DFT results

r²SCAN gives Mg2Ir3Zn6 (C2/m) a cell volume per atom of 14 Å^3/atom.